DFT results

Task: estimate the r²SCAN result for orthorhombic CuTi2B2 (Cmmm).
Answer: K0 196 GPa

Q: What does r²SCAN give for cubic TlNaRb2F6 (Fm-3m)?
A: The K0 is 42 GPa.

Task: estimate the r²SCAN result for orthorhombic PdSr2Ge (Amm2).
Answer: K0 40 GPa

Q: What does r²SCAN give for BaMg3Pt2 (C2/m)?
A: The K0 is 59 GPa.